First-principles data

* MgP in P42/mnm, No. 136: r²SCAN electron occupation of the 3p subshell per phosphorus atom 4.5, VBM-referenced center of mass of the occupied P 3p partial DOS -2.80 eV
* TiNbAlC in P-3m1, No. 164: r²SCAN electron occupation of the 2p subshell per carbon atom 3.2, barycentre of the filled part of the C 2p band referenced to the Fermi energy -3.98 eV